Ti2Rh5Pt (space group Pbam, no. 55) / r2SCAN / g(EF): 0.62 per eV per atom
La2AgGeSe5 (space group Cmc21, no. 36) / r²SCAN+rVV10 / g(EF): 0.050 per eV per atom
Sr2ScPd4Sn3 (space group P-4m2, no. 115) / r2SCAN / g(EF): 0.46 per eV per atom
MnIrSi (space group P-62m) / r2SCAN / g(EF): 0.25 per eV per atom
Sc5CoNi2In2 (space group P4/mbm, no. 127) / r2SCAN / g(EF): 0.61 per eV per atom
Cs3Ag2AcF9 (space group P-3m1) / r2SCAN / g(EF): 0.22 per eV per atom
Pd3SbP (space group P21/c, no. 14) / r2SCAN / g(EF): 0.31 per eV per atom
Y2PtAg3 (space group Pmm2, no. 25) / r2SCAN / g(EF): 0.63 per eV per atom
SrPt3P (space group Cmcm, no. 63) / r2SCAN / g(EF): 0.45 per eV per atom
Sc6Hf2Zr (space group P-6m2, no. 187) / r2SCAN / g(EF): 0.95 per eV per atom
TlNiO3 (space group Pnma, no. 62) / r²SCAN+U / g(EF): 0.14 per eV per atom
Ag3Au2Sn (space group Fddd, no. 70) / r2SCAN / g(EF): 0.26 per eV per atom
Ni3P2 (space group C2/m) / r2SCAN / g(EF): 0.44 per eV per atom
Nb8N (space group P42/mnm) / r2SCAN / g(EF): 0.82 per eV per atom
HfTiIn2 (space group P4/mmm) / r2SCAN / g(EF): 0.60 per eV per atom
V2Te3 (space group P-1, no. 2) / r2SCAN / g(EF): 0.26 per eV per atom